Simulation summary

PBEsol run on Sn2AgMgSr (I-4m2, No. 119) finished: lowest optical phonon at the zone centre (negative if imaginary) = 38.74 cm⁻¹, resistivity from phonons at 300 K (in the basal plane) = 12.57 μΩ cm, resistivity from phonons at 300 K (along c) = 18.59 μΩ cm, electron-phonon coupling constant λ = 0.211, electrons' mean free path at 300 K = 18.27 nm
PBEsol run on magnesium metagermanate ilmenite, uniaxially strained by -0.5% along [0001] finished: lowest optical phonon at the zone centre (negative if imaginary) = 197.9 cm⁻¹, mean lattice thermal conductivity at 300 K = 15.76 W/(m K), lattice thermal conductivity across the c axis at 300 K = 16.89 W/(m K), lattice thermal conductivity along the c axis at 300 K = 13.50 W/(m K), mean lattice thermal conductivity at 300 K with a single isotope of each element = 16.16 W/(m K)